First-principles data

| compound | symmetry | functional | remark | total spin moment per formula unit [μB] |
|---|---|---|---|---|
| ZrCoNiSi2 | I-4m2 | PBEsol | other calculations of this phase find no net moment | 0.55 |